When V on Hf's site in HfV2O7 [Pa-3] is calculated with r²SCAN with HSE06 band edges, the charge-state transition level (+1/0) referenced to the VBM is 2.42 eV, the charge-state transition level (+1/0) under the CBM is 1.73 eV, the charge-state transition level (0/-1) referenced to the VBM is 2.98 eV, the charge-state transition level (0/-1) under the CBM is 1.16 eV and the charge-state transition level (-1/-2) referenced to the VBM is 3.78 eV.
We ran r²SCAN on PtNi3O [Pm-3m, no. 221] and found that its slope of ln(magnetic moment) vs. ln(volume) is 2.38 and its bulk modulus is 171 GPa.
We ran r²SCAN on SnGeP2O8 [C2/m, no. 12] and found that its B/G is 1.63, its longitudinal speed of sound is 6.08 km s⁻¹, its shear wave velocity is 3.53 km s⁻¹, its v_m is 3.92 km s⁻¹, its T_Debye is 507 K and its lower limit of lattice thermal conductivity is 1.4 W/(m K).
We ran r²SCAN+rVV10 on monoclinic LSO(20-1)/tin selenide (100) (Pnma) and found that its work of separation is 0.552 J/m2, its shortest nearest-neighbor distance across the interface is 2.37 Å and its interface dipole potential step ΔV is -0.0698 eV.
We ran r²SCAN with HSE06 band edges on a sulfur monovacancy (VS) in Al2Cu2TeS3 [C2, no. 5] (4c lattice site at (0.25, 0.28, 0.74) in reduced coordinates) (remark: further charges may be stable) and found that its number of unpaired electrons (q = +2) is 0.00, its number of unpaired electrons (q = 0) is 0.00 and its number of unpaired electrons (q = -1) is 1.
We ran r²SCAN on ScNbNi2Sn2 [R3m] and found that its DOS effective mass m_d* of the conduction band is 3.0 m₀, its effective conduction band density of states (300 K) is 1.3e+20 per cm³, its E_CB2 − E_CB1 is 0.67 eV, its hole effective mass is 1.3 m₀, its hole density-of-states effective mass is 3.6 m₀ and its N_v at 300 K is 1.7e+20 per cm³.
We ran r²SCAN and r²SCAN+rVV10 on SnGe3S4 [Pm, no. 6] and found that its static dielectric constant κ is 21.3.
When Ga4AuNi [P4/mmm, no. 123] is calculated with r²SCAN, the CIELAB lightness L* is 78, the CIE a* is 5, the CIELAB yellow-blue coordinate b* is -5 and the CIELAB chroma is 7.
When P-4m2 AlGaAs2(112) [zincblende (110)] on I-42d CuGaSe2(110), fit 2 is calculated with HSE (remark: not checked against measurements), the valence-band edge of the film above that of the substrate is 0.11 eV and the conduction-band edge of the film above that of the substrate is 0.51 eV.
When TiCrZnS4 [Imma, no. 74] is calculated with r²SCAN, the hull distance is 35 meV per atom, the cohesive energy E_c is 4.29 eV atom⁻¹ and the calculated density is 3.78 g/cm³.
When RbSr4B3O9 [Ama2, no. 40] (at a temperature of 600 K) is calculated with r²SCAN, the median mean free path Λ of thermal energy carriers is 8.8 nm, the median v_g of heat-carrying phonons is 2.7 km s⁻¹ and the thermal-conductivity-weighted median phonon lifetime is 2.9 ps.
When YScW2C3 [Cm] is calculated with r²SCAN, the N(E_F) with SOC is 0.22 per eV per atom and the cohesive energy per atom with spin-orbit coupling (SOC) is 7.02 eV atom⁻¹.